Calculated properties

Compound	Symmetry	Theory	Absorptive part of the interband relative permittivity at 0.5 eV	Absorptive part of the interband relative permittivity at 0.75 eV	Absorptive part of the interband relative permittivity at 1 eV	Absorptive part of the interband relative permittivity at 1.25 eV	Absorptive part of the interband relative permittivity at 1.5 eV	Absorptive part of the interband relative permittivity at 2 eV
BaMg$_9$Au$_2$	I4$_1$/amd	r2SCAN	97	70	53	40	31	17